Simulation summary

Calculations on Ca4YAg5 (No. 123) with r2SCAN yield an interband ε2 at 0.5 eV of 54, an interband ε2 at 0.75 eV of 19, an interband ε2 at 1 eV of 8.7, an interband ε2 at 1.25 eV of 5.9, an interband ε2 at 1.5 eV of 5.6 and an interband ε2 at 2 eV of 7.7.
With r2SCAN, we obtain for CaCu2Al2 (No. 139) an interband ε2 at 0.5 eV of 52, an interband ε2 at 0.75 eV of 29, an interband ε2 at 1 eV of 26, an interband ε2 at 1.25 eV of 29, an interband ε2 at 1.5 eV of 15 and an interband ε2 at 2 eV of 15.
With r2SCAN+rVV10, we obtain for Y4BiAs2Se (No. 10) an interband ε2 at 0.5 eV of 3.7, an interband ε2 at 0.75 eV of 1.1, an interband ε2 at 1 eV of 1.6, an interband ε2 at 1.25 eV of 2.7, an interband ε2 at 1.5 eV of 4.7 and an interband ε2 at 2 eV of 6.8.
Calculations on BaPdGe3 (No. 107) with r2SCAN yield an interband ε2 at 0.5 eV of 59, an interband ε2 at 0.75 eV of 33, an interband ε2 at 1 eV of 32, an interband ε2 at 1.25 eV of 16, an interband ε2 at 1.5 eV of 14 and an interband ε2 at 2 eV of 15.
With r2SCAN, we obtain for Zr2Ni2Zn (No. 71) an interband ε2 at 3 eV of 15 and an interband ε2 at 5 eV of 6.6.
With r2SCAN, we obtain for Sc2RuGa8 (No. 123) an interband ε2 at 3 eV of 17 and an interband ε2 at 5 eV of 8.7.
Calculations on LaNi9Ge4 (No. 140) with r2SCAN yield an interband ε2 at 0.5 eV of 120, an interband ε2 at 0.75 eV of 59, an interband ε2 at 1 eV of 31, an interband ε2 at 1.25 eV of 19, an interband ε2 at 1.5 eV of 16 and an interband ε2 at 2 eV of 16.
Calculations on SrPtSn2Si (No. 107) with r2SCAN yield an interband ε2 at 0.5 eV of 51, an interband ε2 at 0.75 eV of 43, an interband ε2 at 1 eV of 39, an interband ε2 at 1.25 eV of 26, an interband ε2 at 1.5 eV of 17 and an interband ε2 at 2 eV of 18.
With r2SCAN, we obtain for Ba2Pd4CuGe3 (No. 115) an interband ε2 at 0.5 eV of 72, an interband ε2 at 0.75 eV of 41, an interband ε2 at 1 eV of 26, an interband ε2 at 1.25 eV of 18, an interband ε2 at 1.5 eV of 15 and an interband ε2 at 2 eV of 11.
Calculations on Ti2AgC (No. 166) with r2SCAN yield an interband ε2 at 3 eV of 9.6 and an interband ε2 at 5 eV of 9.1.
With r2SCAN, we obtain for Hf3AuC2 (No. 194) an interband ε2 at 3 eV of 12 and an interband ε2 at 5 eV of 8.1.
With r2SCAN, we obtain for In15Bi (No. 187) an interband ε2 at 0.5 eV of 231, an interband ε2 at 0.75 eV of 100, an interband ε2 at 1 eV of 71, an interband ε2 at 1.25 eV of 52, an interband ε2 at 1.5 eV of 33 and an interband ε2 at 2 eV of 14.